| crystal | space group | case | method | result |
|---|---|---|---|---|
| Sr2BiFeO6 | Fm-3m | - | r²SCAN + SOC | magnetocrystalline anisotropy constant -1.26 MJ/m³ |
| C-type yttria | - | H interstitial adjacent to a Zr-for-Y substitution | r²SCAN | metastable transition level ε(+2/+1) measured from the VBM 3.87 eV; metastable transition level ε(+1/0) measured from the VBM 0.90 eV |
| Mn₄Fe₂Sb₃ | P4̄m2 | - | r²SCAN | avg. Bader charge (Mn) 0.62 e; avg. Bader charge (Fe) 0.08 e; avg. Bader charge (Sb) -0.88 e |
| YAlB₂O₆ | R3̄ | - | mBEEF | volume per atom 9.8 Å^3/atom |